Computed values

Crystal  Symmetry  Case  Functional  Remark  Harmonic vibrational heat capacity at 298 K calculated with r2SCAN [J/(mol K)]  measured
strontium tungsten sulfide (Sr4W3S7)  Fm-3m, No. 225  -  r2SCAN, harmonic, at constant volume  -  323  -
In4GeSb2Te  I-42m, No. 121  -  r2SCAN+rVV10, harmonic, at constant volume  -  192.8  -
Zn2SnSiP4  I-4  element: Si  r2SCAN, harmonic, at constant volume  -  172.8  -
As2Te2Se  R-3m, No. 166  -  r2SCAN+rVV10, harmonic, at constant volume  relaxed again to a volume 8% larger than its try's  121.5  -
D023 HfAl3  I4/mmm  -  r2SCAN, harmonic, at constant volume  -  88.8  -
silver telluride (Ag3Te2)  P-42_1m, No. 113  -  r2SCAN+rVV10, harmonic, at constant volume  -  122.5  -
calcium carbide (CaC2)  P2, No. 3  -  r2SCAN, harmonic, at constant volume  -  52.2  CaC2 (C11, I4/mmm): heat capacity = 62.7 J/(mol K) (298 K)
titanium platinum carbide (Ti3PtC2)  P6_3/mmc, No. 194  element: Pt, at: M  r2SCAN, harmonic, at constant volume  -  114.0  -
lanthanum iridium oxide (LaIrO3)  Pnma, No. 62  -  r2SCAN, harmonic, at constant volume  -  100.5  -
zinc indium gallium telluride (ZnInGaTe4)  I-4, No. 82  -  r2SCAN, harmonic, at constant volume  -  168.7  -
SiB2CS2  R3m, No. 160  -  r2SCAN+rVV10, harmonic, at constant volume  -  90.0  -
magnesium mercury telluride (Mg2HgTe3)  Cc, No. 9  -  r2SCAN, harmonic, at constant volume  -  142.8  -